Simulation summary

According to r2SCAN+U, FeO$_{6}$PdSr$_{2}$ (space group R$\bar{3}$, #148) has a vibrational entropy at 50 K of 16 J/(mol K), a vibrational entropy at 100 K of 63 J/(mol K), a vibrational entropy at 200 K of 159 J/(mol K), a vibrational entropy at 298 K of 236 J/(mol K), a vibrational entropy at 600 K of 394 J/(mol K) and a vibrational entropy at 1000 K of 517 J/(mol K).
According to DFT-r2SCAN, Al$_{9}$Mg$_{2}$Pd$_{3}$ (space group C2/c, #15) has a ΔE$_{hull}$ of 17 meV per atom, a crystal binding energy relative to isolated atoms of 3.88 eV/atom, a N(E$_{F}$) of 0.21 per eV per atom, an unrenormalised electronic heat capacity coefficient of 7.0 mJ/(mol K²) and a theoretical density of 4.43 g/cm3.